1. vanadium disulfide (VS₂) [Fmm2]: r2SCAN+rVV10 net magnetic moment 0.00 μB/atom